DFT-LDA predicts that cubic calcium zirconium trioxide has a unit cell volume (5 atoms) of 67.32 Å³. HSE06 hybrid DFT predicts that In1 Ti3 [P4/mmm] has a unit cell volume (Z = 1) of 72.17 Å³. PET-OMat-S (machine-learned potential) predicts that Co1 Hf4 Se8 [C2/m] has a cell volume (26 atoms) of 589.2 Å³ and a volume per atom of 22.66 Å³. PET-MAD-S 1.6 (machine-learned potential) gives Al2 C2 Hf3 W1 [P3m1] a volume of the unit cell of 123.5 Å³ and a number of atoms in the cell of 8. r2SCAN+U+rVV10 predicts that C4H8CrO5 [C2/c] has a unit cell volume (144 atoms) of 1344 Å³. MACE-MPA-0 (machine-learned potential) gives Ga1 Ni2 Zn1 [Fm-3m] a volume of the unit cell (16 atoms) of 195.7 Å³. r2SCAN meta-GGA predicts that wakefieldite (yttrium vanadate) has a conventional cell volume of 320.1 Å³, a number of formula units Z of 4 and a volume per atom of 13.34 Å³. PET-OMAD-S (machine-learned potential) predicts that RuGe [Pm-3m] has a volume of the unit cell of 26.91 Å³ and a number of atoms in the cell of 2.